We ran r²SCAN+U+rVV10 on triclinic SnNi$_{3}$O$_{5}$ (space group P$\bar{1}$, No. 2) and found that its energy of the lowest non-ferromagnetic order relative to the ferromagnetic state is -93 meV per magnetic atom.